Calculated properties

SrAgGaGe2 (space group I-4m2) by GGA-PBEsol => volume of the conventional unit cell 211.1 Å³, number of atoms in the cell 10, volume per atom 21.11 Å³
Ca3Mg2Se5 (space group I-4) by r2SCAN+rVV10 => unit cell volume (80 atoms) 1887 Å³
Cd2SSe (space group P3m1) by GGA-PBEsol => conventional cell volume 105.1 Å³, number of atoms in the cell 4
Rh2CoSn (space group I4/mmm) by PET-OMat-S (machine-learned potential) => unit cell volume (Z = 2) 119.1 Å³
Sr5Ge2Te2 (space group Cmce) by r²SCAN => unit cell volume (Z = 4) 1194 Å³
Ba3As2P4N8O6 (space group P-1) by TM => unit-cell volume 310.7 Å³, number of formula units Z 1, volume per atom 13.51 Å³
MoGeC2 (space group R3m) by r²SCAN => volume of the conventional unit cell (hexagonal axes, 12 atoms) 149.9 Å³
EuPdGaSn (space group Cmc21) by r²SCAN => cell volume 352.6 Å³, number of atoms in the cell 16
CaIr2Zn3 (space group P6/mmm) by r²SCAN => volume of the unit cell 308.0 Å³, number of formula units Z 3
YCu4In8 (space group I4/mmm) by r²SCAN => unit-cell volume 516.1 Å³, number of atoms in the cell 26
HgTe (mercuric telluride) (space group F-43m) by PET-OMat-S (machine-learned potential) => volume of the conventional unit cell 296.5 Å³, number of formula units Z 4
ZrSe3 (space group P21/m) by PBE+D3(BJ) => conventional cell volume (8 atoms) 184.3 Å³
Sc2FeGa4Sn2 (space group I4/mmm) by r²SCAN => cell volume V 339.8 Å³, number of formula units Z 2
Pd5SnSe2 (space group I4/mmm) by r²SCAN => volume of the conventional unit cell 299.4 Å³, number of formula units Z 2
ScPtGe (space group Pnma) by r²SCAN => unit cell volume (Z = 8) 420.5 Å³
TaCr2Al (space group Fm-3m) by r²SCAN => volume of the conventional unit cell 231.5 Å³, number of formula units Z 4
Ti2CN (space group Cmmm) by GGA-PBEsol => unit cell volume (Z = 6) 230.1 Å³, volume per atom 9.588 Å³
SrZrO3 (SZO) (space group Imma) by r2SCAN+rVV10 => conventional cell volume 276.3 Å³, number of atoms in the cell 20, volume per atom 13.81 Å³
Mg4S2SeTe (space group Cm) by GGA-PBEsol => volume of the unit cell 323.1 Å³, number of formula units Z 2
HgS (mercuric sulfide) (space group Cmc21) by PET-OMat-S (machine-learned potential) => unit cell volume (Z = 4) 216.1 Å³
Cd2SeTe (space group P-4m2) by optB88-vdW => cell volume V 132.4 Å³, number of formula units Z 1, volume per atom 33.09 Å³
GaPTe2Se2 (space group P1) by MACE-MPA-0 (machine-learned potential) => unit cell volume (Z = 1) 188.9 Å³
Cu2AtI (space group I-42d) by r²SCAN => cell volume V 460.3 Å³, number of formula units Z 4, volume per atom 28.77 Å³
Ca4VO5 (space group R-3m) by r²SCAN => unit cell volume (hexagonal axes, 30 atoms) 384.3 Å³